Calculated properties

formula, space group, system, method, remark, result
NbCu3Se2S2, Cmm2, "Co_Nb, optimal growth conditions for forming the defect", r2SCAN with HSE06 band edges, -, formation energy with Fermi level at valence band top (charge +1) 0.51 eV; formation energy with Fermi level at valence band top (charge 0) 0.83 eV; formation energy with Fermi level at valence band top (charge -1) 1.93 eV; formation energy with Fermi level at valence band top (charge -2) 4.12 eV; formation energy with Fermi level at valence band top (charge -3) 7.03 eV
ordered Mg0.5Cd0.5O, Cm, "Mg_i, optimal growth conditions for forming the defect", r2SCAN with HSE06 band edges, further charges may be stable, formation energy with Fermi level at valence band top (charge +2) -1.72 eV; formation energy with Fermi level at valence band top (charge +1) 0.45 eV; formation energy with Fermi level at valence band top (charge 0) 2.81 eV
Na3BP2, P21/c, "Gd_Na, Wyckoff 4e, fractional coordinates (0.24, 0.07, 0.98), defect formation energy minimized over allowed chemical potentials", r2SCAN with HSE06 band edges, -, formation energy with Fermi level at valence band top (charge +1) 0.97 eV; formation energy with Fermi level at valence band top (charge 0) 2.67 eV; formation energy with Fermi level at valence band top (charge -1) 4.95 eV; formation energy with Fermi level at valence band top (charge -2) 7.60 eV
chalcopyrite InGaP2, I-42d, "O on P's site, in the growth that favours it most", r2SCAN with HSE06 band edges, further charges may be stable, formation energy with Fermi level at valence band top (charge +1) 0.90 eV; formation energy with Fermi level at valence band top (charge 0) 2.02 eV; formation energy with Fermi level at valence band top (charge -1) 3.15 eV; formation energy with Fermi level at valence band top (charge -2) 5.64 eV
GST124, R3m, "Ni_Ge, optimal growth conditions for forming the defect", r2SCAN+rVV10 with HSE06 band edges, -, formation energy with Fermi level at valence band top (charge +1) 1.30 eV; formation energy with Fermi level at valence band top (charge 0) 1.08 eV; formation energy with Fermi level at valence band top (charge -1) 1.18 eV; formation energy with Fermi level at valence band top (charge -2) 1.28 eV
HgCd3Te4, P-43m, "interstitial Te, in the growth that favours it most", r2SCAN+rVV10 with HSE06 band edges, -, formation energy with Fermi level at valence band top (charge +4) 2.25 eV; formation energy with Fermi level at valence band top (charge +3) 1.79 eV; formation energy with Fermi level at valence band top (charge +2) 1.31 eV; formation energy with Fermi level at valence band top (charge +1) 1.49 eV; formation energy with Fermi level at valence band top (charge 0) 1.78 eV
β-germanium disulfide, -, "H_i, optimal growth conditions for forming the defect", r2SCAN+rVV10 with HSE06 band edges, -, formation energy with Fermi level at valence band top (charge +1) -0.38 eV; formation energy with Fermi level at valence band top (charge 0) 1.97 eV; formation energy with Fermi level at valence band top (charge -1) 3.96 eV
Sn2InBi3Se8, C2/m, "In_Bi, Wyckoff site 2a, (x, y, z) = (0, 0, 0), atomic chemical potentials minimizing the defect formation energy", r2SCAN+rVV10 with HSE06 band edges, further charges may be stable, formation energy with Fermi level at valence band top (charge 0) 0.07 eV; formation energy with Fermi level at valence band top (charge -1) 1.14 eV; formation energy with Fermi level at valence band top (charge -2) 2.21 eV
dicalcium stannide, Pnma, "Ca_i, optimal growth conditions for forming the defect", r2SCAN with HSE06 band edges, further charges may be stable, formation energy with Fermi level at valence band top (charge +2) 1.71 eV; formation energy with Fermi level at valence band top (charge +1) 2.07 eV; formation energy with Fermi level at valence band top (charge 0) 2.46 eV
α-vanadium(V) oxide, Pmmn, "Ti_V, optimal growth conditions for forming the defect", r2SCAN+rVV10 with HSE06 band edges, -, formation energy with Fermi level at valence band top (charge +2) -0.86 eV; formation energy with Fermi level at valence band top (charge 0) 2.10 eV; formation energy with Fermi level at valence band top (charge -1) 3.46 eV
zirconium molybdate, C2/m, "Zr_i, optimal growth conditions for forming the defect", r2SCAN+rVV10 with HSE06 band edges, -, formation energy with Fermi level at valence band top (charge +4) -7.88 eV; formation energy with Fermi level at valence band top (charge +3) -5.00 eV; formation energy with Fermi level at valence band top (charge +1) 1.77 eV
cubic spinel zinc thioaluminate, -, "v_Zn, optimal growth conditions for forming the defect", r2SCAN with HSE06 band edges, -, formation energy with Fermi level at valence band top (charge +2) -0.01 eV; formation energy with Fermi level at valence band top (charge +1) 1.47 eV; formation energy with Fermi level at valence band top (charge 0) 2.69 eV; formation energy with Fermi level at valence band top (charge -1) 2.93 eV; formation energy with Fermi level at valence band top (charge -2) 3.99 eV
ZrAuIn, F-43m, "B on In's site, in the growth that favours it most", r2SCAN with HSE06 band edges, -, formation energy with Fermi level at valence band top (charge +2) 4.33 eV; formation energy with Fermi level at valence band top (charge +1) 4.11 eV; formation energy with Fermi level at valence band top (charge 0) 3.92 eV
bixbyite indium(III) oxide, -, "As_O, optimal growth conditions for forming the defect", r2SCAN with HSE06 band edges, further charges may be stable, formation energy with Fermi level at valence band top (charge -1) 6.98 eV
NaNO, P21/c, "F on O's site, site 4e at 0.03 0.15 0.86, in equilibrium with the phases into which the crystal would decompose", r2SCAN with HSE06 band edges, -, formation energy with Fermi level at valence band top (charge +1) 0.44 eV; formation energy with Fermi level at valence band top (charge 0) 1.78 eV; formation energy with Fermi level at valence band top (charge -1) 4.28 eV
BeCdSe2, Pna21, "Se_i, optimal growth conditions for forming the defect", r2SCAN with HSE06 band edges, -, formation energy with Fermi level at valence band top (charge +2) 1.38 eV; formation energy with Fermi level at valence band top (charge +1) 1.66 eV; formation energy with Fermi level at valence band top (charge 0) 2.18 eV; formation energy with Fermi level at valence band top (charge -1) 5.05 eV; formation energy with Fermi level at valence band top (charge -2) 7.51 eV